DFT results

When beta-lithium gallate is calculated with ensemble Monte Carlo (on r2SCAN's valleys corrected by HSE06), the transient electron drift velocity averaged over the initial 50 nm at 20 kV/cm is 0.33 10⁷ cm/s and the electron drift velocity under an applied field of 20 kV/cm is 0.374 10⁷ cm/s.